Calculated properties

With SevenNet-l3i5 (machine-learned potential), we obtain for InAlPSb [P3m1] a volume of the unit cell of 114.1 Å³ and a number of atoms in the cell of 4. Calculations on VInC₂ [R3m, rhombohedral] with PET-OMat-S (machine-learned potential) yield a volume of the unit cell (hexagonal axes) of 169.4 Å³ and a number of formula units Z of 3.